First-principles data

triclinic ZrMn3 (space group P1) by r2SCAN → number of electrons in occupied 4d states per Zr atom 3.3, centre of gravity of the occupied Zr 4d states with respect to the Fermi energy -1.82 eV, number of electrons in occupied 3d states per Mn atom 5.6, centre of gravity of the occupied Mn 3d states with respect to the Fermi energy -2.93 eV
Zn2MnTe3 (space group Cc), (33-1) surface, ending in Zn2MnTe3 over Zn2MnTe3, from the bulk band edges by r2SCAN+rVV10 → surface electron affinity 3.62 eV
hexagonal In2Bi3Sb (space group P-6m2) by r2SCAN (remark: doubtful: the k-mesh, or the interpolation on it, may be too coarse) → unit cell dimension a 5.701 Å, lattice constant c 6.504 Å
triclinic PtTeCl2 (space group P-1), atomically thin sheet, 1-layer-thick film by rev-vdW-DF2 (remark: doubtful) → harmonic mean of the directional hole effective masses 1.688 mₑ
monoclinic As5Te7I (space group Cm) by r2SCAN with spin–orbit coupling (remark: The undoped crystal's own electrons and holes change the coefficient by 10 μV/K or more up to 10¹⁹ per cm³ at 600 K and up to 10²⁰ at 900 K, and the second set's often at heavier doping and lower temperature too. Those values, of which some even have their sign reversed, hang on the gap, and on giving electrons and holes the same relaxation time. r2SCAN usually makes a gap too narrow. HSE06 gives these bands a gap of 0.57 eV) → intrinsic thermopower at 300 K with a scattering rate proportional to the density of states -467 μV/K, intrinsic thermopower at 600 K with a scattering rate proportional to the density of states -291 μV/K, intrinsic thermopower at 900 K with a scattering rate proportional to the density of states -208 μV/K
monoclinic Sr3Au4As2 (space group C2/m) by r2SCAN+rVV10 → principal component of the electric field gradient at the arsenic site -14.8 ×10²¹ V/m², η of the EFG at As 0.29, absolute value of eQV_zz/h at the arsenic nucleus 111 MHz, highest zero-field quadrupole resonance frequency of the As nuclei 56.3 MHz
AgBS2 (space group C2/m), on the lattice of AgBSe2 by r2SCAN → N(E) within ~0.2 eV of E_F 0.435 states/eV per atom
Ba2CuO2F2 (space group I4/mmm), at 300 K by r2SCAN → a-axis lattice thermal conductivity 4.4 W/m·K, lattice thermal conductivity along the b axis 4.4 W/m·K, c-axis lattice thermal conductivity 1.8 W/m·K